Simulation summary

Pbca HfO2(010) on R-3 ZnPdF6(01-12) / r2SCAN+rVV10 / work of separation 1.54 J/m² / minimum interfacial distance 1.93 Å / interface dipole Δ -1.17 eV
CdSiP2 (I-42d), Na substituting for Cd, 1 in 8 / r2SCAN+D3(BJ)-ATM / M_tot per cell 0.952 μB / highest spin moment of any atom 0.105 μB
TlBa2Cu2AmO7 (Pmm2) / r2SCAN+U / maximum integrated spin magnetization within an atomic sphere 5.40 μB
Ag1 K1 Te1 (P63/mmc) / r2SCAN+rVV10 / c_v at 298 K 0.267 kJ/(kg K)
In2 La1 Pt2 (I4/mmm) / r²SCAN / avg. Bader charge (La) 1.72 e / avg. Bader charge (Pt) -1.33 e / avg. Bader charge (In) 0.47 e
C9H17B9FeO2 (P-1) / r2SCAN+rVV10 / energy above the convex hull 280 meV per atom / cohesive energy of the solid 4.78 eV atom⁻¹ / theoretical density 1.47 g/cm^3
Ga1 In1 O4 Zn1 (P2/m), pair made of Sn at the In position and W at the In position, an ordered alloy / r²SCAN (remark: Sn_In–W_In(+4) may not be converged; W_In(+3) may not be converged) / binding energy for (Sn_In-W_In)^{4+} formed from Sn_In^{1+} + W_In^{3+} (isolated defects minus complex) -0.91 eV
B2 Ca1 F8 (C2/m) / r²SCAN / number of electrons in occupied 2p states per B atom 0.8 / B 2p-band center vs. VBM (occupied states) -4.34 eV / number of electrons in occupied 2p states per F atom 5.6 / F 2p-band center vs. VBM (occupied states) -2.03 eV